Computed values

compound; symmetry; functional; computed band gap [eV]
WMn6O12; R-3; hybrid DFT (HSE06); 2.27
TaScO4; C2/c; sX-LDA; 5.12